r²SCAN+U predicts that a CoAgF$_5$(110) slab [C2/c, monoclinic] (terminated by a half layer of F over F and F, from the bulk band edges) has a surface ionization energy of 9.4 eV.
r2SCAN predicts that a Mg$_2$CaP$_2$(01$\bar{1}$1) slab [P$\bar{3}$m1, trigonal] has a surface ionization energy of 4.0 eV.
HSE06 gives a SnAg$_2$TeSe$_2$(110) slab [Cmc2$_1$, orthorhombic] (terminated by AgSnTeSe over Ag, from the bulk band edges) a surface ionization energy of 5.6 eV.
HSE06 gives a B2 cesium iodide(211) slab (terminated by CsI over CsI, from the bulk band edges) a surface ionization energy of 5.8 eV. As measured, CsI (Pm-3m) has a surface ionisation energy of 6.45 eV (photoelectric threshold).
r²SCAN+U gives a TaMnLaSrO$_6$(010) slab [Pc, monoclinic] (terminated by O over O, from the bulk band edges) a surface ionization energy of 5.1 eV.
rVV10 predicts that a two-dimensional crystal of Ga$_5$InSe$_5$S [Cm, monoclinic] (1L) (remark: doubtful) has a surface ionization energy of 5.9 eV.
HISS predicts that an In$_2$Ba$_3$O$_4$S$_2$(101) slab [I4/mmm, tetragonal] (t$_{film}$ = 8.4 Å) has a surface ionization energy of 5.5 eV.
r2SCAN gives a NbEuNaKO$_5$(100) slab [P4/nmm, tetragonal] (terminated by 2 O over KNaEuNbO, from the bulk band edges) a surface ionization energy of 4.0 eV.
r2SCAN gives a MgHN(110) slab [Ama2, orthorhombic] (t$_{film}$ = 8.8 Å) a surface ionization energy of 4.7 eV.
LDA gives a two-dimensional crystal of CaPS$_3$ [R$\bar{3}$, rhombohedral] (thickness of 2 layers) a surface ionization energy of 7.0 eV.
HSE06 gives the (001) surface of PbS3 [P21/m] (ending in S over S and S, from the bulk band edges) a surface ionization energy of 5.1 eV.
HSE06 predicts that a MnAg$_4$Sb$_2$S$_6$(001) slab [P2$_1$/c, monoclinic] (terminated by S over Sb, from the bulk band edges) has a surface ionization energy of 5.9 eV.
HSE06 predicts that a (001) slab of BaTiO$_3$ (BTO) [P2$_1$/m, monoclinic] (t$_{film}$ = 18.9 Å) has a surface ionization energy of 6.2 eV.